Calculated properties

* monoclinic CdGa6Hf3Zn2 (C2/m, #12): PET-OMat-S (machine-learned potential) cell volume V (24 atoms) 416.1 Å³